At the DFT-LDA level, ZrVC2 (space group P4/mmm) shows a density of states N(E) averaged over approximately E_F ± 0.2 eV of 0.460 states/eV per atom and an average electron speed at the Fermi level of 4.086 10⁵ m/s.